Computed values

Task: estimate the r2SCAN meta-GGA result for a C-on-Al substitution neighboring a C-on-O substitution in alpha-aluminum(III) oxide (remark: a level of C_Al–C_O may be missing).
Answer: (3+/0) thermodynamic transition level above the valence band edge 2.11 eV, (0/1-) thermodynamic transition level above the valence band edge 2.80 eV and (1-/3-) thermodynamic transition level above the valence band edge 4.86 eV